monoclinic Hf2NaK3S6 [C2/m, #12] by DFT (r2SCAN) -> cohesive energy with spin-orbit coupling 4.51 eV/atom
cubic HfFe2Si [Fm-3m, #225] by DFT (r2SCAN) -> cohesive energy with spin-orbit coupling 5.30 eV/atom
orthorhombic HfO2 [Pbcn, #60] by DFT (r2SCAN) -> cohesive energy with spin-orbit coupling 7.67 eV/atom [experimental value: HfO2 (phase not stated): cohesive energy = 7.815 eV per atom (heats of formation)]
TaON [C2/m] by DFT (r2SCAN) -> cohesive energy with spin-orbit coupling 7.18 eV/atom
cubic Zn4IrSc [F-43m, #216] by DFT (r2SCAN) -> cohesive energy with spin-orbit coupling 3.23 eV/atom
orthorhombic C3H10Cl2N2Pt [Pbcm, #57] by r2SCAN+rVV10 -> cohesive energy with spin-orbit coupling 3.93 eV/atom
Rb3Sc3HfS8 [R-3m] by r2SCAN+rVV10 -> cohesive energy with spin-orbit coupling 5.07 eV/atom
orthorhombic Nb6TiHf [Cmmm, #65] by DFT (r2SCAN) -> cohesive energy with spin-orbit coupling 6.03 eV/atom
monoclinic TaYS4 [C2/c, #15] by r2SCAN+rVV10 -> cohesive energy with spin-orbit coupling 5.61 eV/atom
monoclinic WNb12O33 [C2, #5] by DFT (r2SCAN) -> cohesive energy with spin-orbit coupling 6.70 eV/atom
monoclinic KHfCO7P [P21, #4] by DFT (r2SCAN) -> cohesive energy with spin-orbit coupling 5.98 eV/atom
orthorhombic TaCa2N3 [Cmc21, #36] by DFT (r2SCAN) -> cohesive energy with spin-orbit coupling 5.77 eV/atom
rhombohedral OsLa6O12 [R-3, #148] by DFT (r2SCAN) -> cohesive energy with spin-orbit coupling 6.63 eV/atom
orthorhombic TaZrN3 [Pnma, #62] by DFT (r2SCAN) -> cohesive energy with spin-orbit coupling 6.96 eV/atom
La2ScTaO7 [Imma] by DFT (r2SCAN) -> cohesive energy with spin-orbit coupling 7.22 eV/atom